formula & space group & method & result \\
\hline
WMo & Cmmm & GGA-PBEsol & unit cell volume 62.05 Å³; number of formula units Z 2 \\
Fe2B2O5 & P-1 & GGA-PBE & unit cell volume 178.6 Å³; number of formula units Z 2 \\
GaAl2Sb3 & C2221 & GGA-PBEsol & unit cell volume (24 atoms) 698.2 Å³ \\
CdInAlO4 & R3m & MACE-MPA-0 (machine-learned potential) & unit cell volume (hexagonal axes, Z = 3) 266.4 Å³ \\
KLiF2 & C2/m & GGA-PBEsol & unit cell volume (24 atoms) 342.2 Å³ \\
ZnFe2S4 & I-4 & r²SCAN & unit cell volume 289.0 Å³; number of atoms in the cell 14 \\
cubic ScF3 & - & r²SCAN & unit cell volume 65.36 Å³; number of atoms in the cell 4; volume per atom 16.34 Å³ \\
MgGe(PO4)2 & C2/m & r²SCAN & unit cell volume 251.0 Å³; number of formula units Z 2; volume per atom 10.46 Å³ \\
LaZnGe & P63/mmc & r2SCAN+SOC & unit cell volume (6 atoms) 138.8 Å³; volume per atom 23.14 Å³ \\
Nb & Fd-3m & r²SCAN & unit cell volume (24 atoms) 450.0 Å³ \\
Cd5SSe4 & I4/m & MACE-MPA-0 (machine-learned potential) & unit cell volume 462.4 Å³; number of atoms in the cell 20 \\
SnSe2 & P63/mmc & r2SCAN+D3(BJ) & unit cell volume (6 atoms) 149.4 Å³ \\
FeNiCu & P3m1 & GGA-PBEsol & unit cell volume (3 atoms) 32.83 Å³ \\
Ta3NbAs3P & C2 & PET-MAD-S 1.6 (machine-learned potential) & unit cell volume 271.7 Å³; number of formula units Z 2 \\
MgLa2GaN & P4/mmm & r²SCAN & unit cell volume 113.5 Å³; number of formula units Z 1 \\
Ag3Mn2F7 & Cm & r2SCAN+U & unit cell volume (Z = 2) 328.8 Å³ \\